Compound	Symmetry	Method	Result
Li2VPN4	I-4, tetragonal	DFT (r2SCAN)	electron density of states mass 1.3 m_e; effective density of conduction states at 300 K 3.6e+19 per cm³; distance to the next conduction band 0.86 eV; hole mass 2.2 m_e; hole density of states mass 5.5 m_e; effective density of valence states at 300 K 3.2e+20 per cm³
Cu2ZnSi	R-3m	DFT (r2SCAN)	nearest neighbours (Cu–Si) 2.48 Å; nearest neighbours (Cu–Zn) 2.60 Å
P63/mmc WS2(0001) on R-3m Ca2Pt3O8(0001)	-	r2SCAN+rVV10	work of separation 0.49 J/m²; shortest distance across 3.01 Å; interface dipole 1.13 eV
SrV4O10	P-1, triclinic	r2SCAN+U	shear modulus 45.8 GPa; Young's modulus 119 GPa; Poisson ratio 0.30; density 3.89 g/cm³; hydrostatic bulk modulus 87.8 GPa; universal anisotropy index 0.97
RbGd2CuS4	Cmcm, orthorhombic	DFT (r2SCAN)	electron density of states mass 1.1 m_e; effective density of conduction states at 300 K 2.7e+19 per cm³; distance to the next conduction band of its spin 0.00 eV; hole mass 1.5 m_e; hole density of states mass 1.9 m_e; effective density of valence states at 300 K 6.8e+19 per cm³
CoS	P6_3/m, hexagonal	DFT (r2SCAN)	electrons per atom (filled shells, Co 3d) 7.7; band centre from the Fermi level (filled shells, Co 3d) -2.44 eV; electrons per atom (filled shells, S 3p) 4.6; band centre from the Fermi level (filled shells, S 3p) -4.68 eV
CmCl5	P-1, triclinic	r2SCAN+rVV10 shifted to the HSE06 gap	onset of direct absorption at 1 per μm 4.65 eV; calculated onset above band gap 0.24 eV; onset of direct absorption at 10 per μm 5.43 eV; direct absorption at 589 nm 0.00 per μm; efficiency of an ideal solar cell 0.5 μm thick by direct absorption 0.0 %
K2Hf(OH)6	R-3, rhombohedral	r2SCAN+rVV10	electron mass (in the ab plane) 0.49 m_e; electron mass (along c) 0.47 m_e